DFT results

| Compound | Space group | Theory | Result |
|---|---|---|---|
| Ni3Mo | Pmmn | r²SCAN | energy above hull (E_hull) 0.0 meV atom⁻¹; atomization energy per atom 4.95 eV/atom; total DOS at the Fermi energy 0.75 per eV per atom; Sommerfeld constant without mass enhancement 7.12 mJ/(mol K²); theoretical density 9.79 g/cm³ |
| Ga3Pt4PdBa2 | P-4m2 | r²SCAN | energy above hull (E_hull) 95 meV atom⁻¹; atomization energy per atom 4.72 eV/atom; total DOS at the Fermi energy 0.42 per eV per atom; Sommerfeld constant without mass enhancement 9.8 mJ/(mol K²); theoretical density 10.9 g/cm³; DFT+SOC formation energy -0.747 eV/atom |
| Pd5GaSi | P4/mmm | r²SCAN | energy above hull (E_hull) 35 meV atom⁻¹; atomization energy per atom 4.59 eV/atom; total DOS at the Fermi energy 0.29 per eV per atom; Sommerfeld constant without mass enhancement 4.76 mJ/(mol K²); theoretical density 10.02 g/cm³ |
| Mg6YLa | R-3m | r²SCAN | energy above hull (E_hull) 4 meV atom⁻¹; atomization energy per atom 2.41 eV/atom; total DOS at the Fermi energy 0.47 per eV per atom; Sommerfeld constant without mass enhancement 8.88 mJ/(mol K²); theoretical density 3.05 g/cm³ |
| Cr2SrCs3Br9 | P-3m1 | r2SCAN+U+rVV10 | energy above hull (E_hull) 42 meV atom⁻¹; total DOS at the Fermi energy 0.08 per eV per atom; Sommerfeld constant without mass enhancement 2.7 mJ/(mol K²); theoretical density 4.39 g/cm³ |
| Ga2Eu3 | C2/c | r²SCAN | energy above hull (E_hull) 0.0 meV atom⁻¹; atomization energy per atom 2.92 eV/atom; total DOS at the Fermi energy 0.84 per eV per atom; Sommerfeld constant without mass enhancement 9.95 mJ/(mol K²); theoretical density 6.95 g/cm³ |
| AlZn2Pd3Zr3 | Amm2 | r²SCAN | energy above hull (E_hull) 0.0 meV atom⁻¹; atomization energy per atom 4.66 eV/atom; total DOS at the Fermi energy 0.63 per eV per atom; Sommerfeld constant without mass enhancement 13.32 mJ/(mol K²); theoretical density 7.97 g/cm³ |
| Ti2YO5 | Pmmn | r2SCAN+U | energy above hull (E_hull) 87 meV atom⁻¹; total DOS at the Fermi energy 0.26 per eV per atom; Sommerfeld constant without mass enhancement 4.96 mJ/(mol K²); theoretical density 4.32 g/cm³ |